DFT results

Tl2InVF6 (space group P-1) / r2SCAN+U / mean V spin moment together with the spin it induces in its surroundings: 2 Bohr magnetons
Sc8C3NSe3 (space group R-3m) / r2SCAN / hyperbolic spectral bandwidth Δ(ħω): 0.00 eV / avg. Im ε_inter for λ from 800 to 2500 nm: 5.5